Simulation summary

r2SCAN+rVV10 run on CsIn2Bi2 (I4/mmm, tetragonal) finished: free-carrier plasma energy without interband screening = 3.46 eV, lowest unscreened intraband plasma energy over electric-field directions = 1.02 eV, lowest volume plasmon energy E_p = 1.02 eV, extent of the optically clear region above the plasmon energy = 0.00 eV, solar-weighted absorptance of an optically thick sample = 57 %, luminous transmittance of a 10 nm thick film = 30 %
r2SCAN run on MgRh6Ga5 (Immm) finished: free-carrier plasma energy without interband screening = 4.37 eV, lowest unscreened intraband plasma energy over electric-field directions = 4.08 eV, lowest volume plasmon energy E_p = 19.47 eV, solar-weighted absorptance of an optically thick sample = 48 %, luminous transmittance of a 10 nm thick film = 27 %, spectral width of the hyperbolic regime = 0.00 eV
r2SCAN run on TaCoNiZn (F-43m, cubic) finished: free-carrier plasma energy without interband screening = 3.22 eV, lowest volume plasmon energy E_p = 16.28 eV, solar-weighted absorptance of an optically thick sample = 48 %, luminous transmittance of a 10 nm thick film = 22 %, average imaginary part of the interband relative permittivity (800–2500 nm) = 18
r2SCAN run on RhPtGe4 (C2/c, monoclinic) finished: free-carrier plasma energy without interband screening = 3.82 eV, lowest unscreened intraband plasma energy over electric-field directions = 3.55 eV, lowest volume plasmon energy E_p = 18.66 eV, solar-weighted absorptance of an optically thick sample = 44 %, luminous transmittance of a 10 nm thick film = 19 %, spectral width of the hyperbolic regime = 0.00 eV
r2SCAN run on Rh2Pt (Immm, orthorhombic) finished: free-carrier plasma energy without interband screening = 8.86 eV, lowest unscreened intraband plasma energy over electric-field directions = 8.67 eV, Q_LSP (−ε′/ε″) at 633 nm = 1.2, solar-weighted absorptance of an optically thick sample = 17 %, luminous transmittance of a 10 nm thick film = 12 %, spectral width of the hyperbolic regime = 0.00 eV
r2SCAN run on MgPt (P4/mmm, tetragonal) finished: free-carrier plasma energy without interband screening = 7.30 eV, lowest unscreened intraband plasma energy over electric-field directions = 6.83 eV, lowest volume plasmon energy E_p = 15.78 eV, Q_LSP (−ε′/ε″) at 633 nm = 0.53, solar-weighted absorptance of an optically thick sample = 31 %, luminous transmittance of a 10 nm thick film = 26 %
r2SCAN run on BaMg6In2 (P4/mmm, tetragonal) finished: free-carrier plasma energy without interband screening = 5.02 eV, lowest unscreened intraband plasma energy over electric-field directions = 4.83 eV, lowest volume plasmon energy E_p = 10.38 eV, Q_LSP (−ε′/ε″) at 633 nm = 0.82, solar-weighted absorptance of an optically thick sample = 28 %, luminous transmittance of a 10 nm thick film = 23 %
r2SCAN run on La3Pd3Al (Cmcm, orthorhombic) finished: free-carrier plasma energy without interband screening = 2.84 eV, lowest unscreened intraband plasma energy over electric-field directions = 2.17 eV, lowest volume plasmon energy E_p = 11.11 eV, Q_LSP (−ε′/ε″) at 633 nm = 0.52, solar-weighted absorptance of an optically thick sample = 39 %, luminous transmittance of a 10 nm thick film = 35 %
r2SCAN run on SrPF (Cmcm, orthorhombic) finished: free-carrier plasma energy without interband screening = 3.74 eV, lowest unscreened intraband plasma energy over electric-field directions = 0.13 eV, lowest volume plasmon energy E_p = 2.60 eV, extent of the optically clear region above the plasmon energy = 0.49 eV, solar-weighted absorptance of an optically thick sample = 61 %
r2SCAN run on Ta3Ru (Pm-3n, cubic) finished: free-carrier plasma energy without interband screening = 4.51 eV, lowest volume plasmon energy E_p = 23.66 eV, solar-weighted absorptance of an optically thick sample = 36 %, luminous transmittance of a 10 nm thick film = 10 %, average imaginary part of the interband relative permittivity (800–2500 nm) = 48
r2SCAN run on Ca3YB24 (Cmmm, orthorhombic) finished: free-carrier plasma energy without interband screening = 3.13 eV, lowest unscreened intraband plasma energy over electric-field directions = 2.43 eV, lowest volume plasmon energy E_p = 1.16 eV, onset of interband transitions = 2.28 eV, extent of the optically clear region above the plasmon energy = 1.12 eV, solar-weighted absorptance of an optically thick sample = 68 %
r2SCAN run on Ca2Pd3Bi (R-3m) finished: free-carrier plasma energy without interband screening = 4.71 eV, lowest unscreened intraband plasma energy over electric-field directions = 3.85 eV, lowest volume plasmon energy E_p = 9.49 eV, Q_LSP (−ε′/ε″) at 633 nm = 0.66, solar-weighted absorptance of an optically thick sample = 35 %, luminous transmittance of a 10 nm thick film = 39 %